Calculated properties

MgFe2B4 (magnesium iron boride) (Immm) by r²SCAN => CIELAB lightness L* 78, CIE 1976 a* coordinate 2, CIELAB b* 6, C* (CIELAB color) 6
Ni2PtSi4 (nickel platinum silicide) (R-3m) by r²SCAN => mean net atomic charge of Ni from Bader analysis -0.84 e, mean net atomic charge of Pt from Bader analysis -1.02 e, mean net atomic charge of Si from Bader analysis 0.68 e